1. ZrTaSi in I4/mmm: r2SCAN+SOC mean density of states in a window of roughly ±0.2 eV centred on EF 0.475 states/eV per atom
2. YLiRb2Cl6 in P21/c: r2SCAN+rVV10 Rb 4p orbital occupancy per atom 6.0, mean energy of the filled rubidium 4p states measured from the valence band edge -8.40 eV, Y 4d orbital occupancy per atom 1.7, Cl 3p orbital occupancy per atom 5.6, mean energy of the filled chlorine 3p states measured from the valence band edge -1.11 eV
3. IrDyGe in Pnma: r²SCAN real part of the relative permittivity at 633 nm 6.3, imaginary dielectric function ε2(633 nm) 13
4. ZnIrMg2 in Pmmn: r²SCAN absolute value of the nuclear quadrupole coupling constant of zinc 13.8 MHz, highest pure quadrupole resonance frequency of zinc 4.10 MHz
5. molybdenum ditelluride in P-6m2: HSE06 + spin-orbit coupling intrinsic a-axis thermopower at 600 K -101 μV K⁻¹, intrinsic a-axis thermopower at 900 K -89 μV K⁻¹, intrinsic Seebeck coefficient along the c axis at 600 K -952 μV K⁻¹, intrinsic Seebeck coefficient along the c axis at 900 K -748 μV K⁻¹
6. Gd3GaO6(110) [Cmc21]/B2O3(01-11) [P3121] interface: r2SCAN+rVV10 with HSE06 band edges (remark: 4f levels left out) barrier height for holes going from Gd3GaO6 to B2O3 1.18 eV, barrier height for electrons going from B2O3 to Gd3GaO6 -2.01 eV
7. WRuCoNi in Pmmm, +2% biaxial strain in the (001) plane: HSE magnetic moment per atom 0.46 μB per atom
8. P63/mmc AuSn(10-11) on Cmcm NiB(010): r2SCAN+rVV10 ideal work of separation 2.05 J/m², shortest film–substrate distance 2.20 Å